Computed values

With DFT-PBE, we obtain for monoclinic WPb3O6 (space group No. 4) an atomic volume of 16.4 Å3/atom.
With r²SCAN+U, we obtain for rhombohedral V4Ba3Tl4O15 (space group No. 166) a magnetic moment of 0.00 μB/atom.
In the lab, BiOBr (P4/nmm) shows a density of 8.08 g/cm³ (tetragonal, 298 K). With r²SCAN+D4, we obtain for tetragonal BiOBr (space group No. 129) a ρ_calc of 7.97 g/cm^3 and an energy relative to competing phases of -79 meV/atom.
Calculations on trigonal TlMg2Y3 (space group No. 164) with WC yield a theoretical bandgap energy of 0.00 eV.
With r²SCAN+rVV10, we obtain for tetragonal Tl2IBr (space group No. 123) an electron density-of-states effective mass of 0.42 m₀, a lightest principal electron mass of 0.39 m₀, a heaviest principal electron mass of 0.40 m₀, a vertical energy gap from the conduction band edge to the next band up of 0.07 eV, a hole density-of-states effective mass of 0.58 m₀ and a hole effective mass in the lightest direction of 0.49 m₀.
With DFT-r2SCAN, we obtain for monoclinic LuCsO2 (space group No. 11) a theoretical bandgap energy of 1.86 eV.
Calculations on monoclinic Ge3Se2Br2 (space group No. 7) with r²SCAN+rVV10 yield an atomic volume of 25.7 Å3/atom.
Calculations on cubic TlRbSe (space group No. 215) with r²SCAN+rVV10 yield a modulus of rigidity of 13 GPa and a Young's modulus of 32 GPa.
Calculations on RbGaMo2O8 (space group P-3m1) with DFT-r2SCAN yield an enthalpy of formation of -2.17 eV atom⁻¹.
With r²SCAN, from the Fermi surface, we obtain for cubic Mn3W3C (space group No. 227) a mean plasma frequency of 1.91 eV.
Calculations on AgCuAl (space group F-43m) with DFT-PBEsol yield a Debye temperature from elastic constants of 156.0 K.
Calculations on rhombohedral MgGeO2 (space group No. 166) with LDA+U yield a lowest optical-branch frequency at the BZ center (negative for an imaginary mode) of -93.78 cm^-1, an average high-frequency dielectric constant of 6.425 and an orientationally averaged refractive index in the long-wavelength limit of 2.535.
With Quantum ESPRESSO (B86bPBE-XDM), we obtain for the system with formula SnH2I(CH3) a crystal lattice energy of 68.8 kJ mol⁻¹, a volume per mole of formula units of 75.3 cm³/mol and a mass density (ρ) of 3.49 g/cm^3.
Calculations on cubic Zn8Ni8Mg6Ge7 (space group No. 225) with DFT-r2SCAN yield a magnetic moment of 0.00 μB/atom.
Calculations on ScAl2N3 (space group P3m1) (+3% uniaxial strain along [0001], other dimensions held) with DFT-PBEsol (remark: doubtful) yield a hole conductivity effective mass (directional harmonic mean) of 0.995 m₀.
Calculations on B2 InPd with DFT-PBEsol yield a ρ_calc of 10.73 g/cm^3 and a DOS at the Fermi level of 0.34 per eV per atom.